Calculations on tetragonal USn (No. 123) with DFT (PBEsol) yield a unit-cell volume (Z = 1) of 45.18 Å³.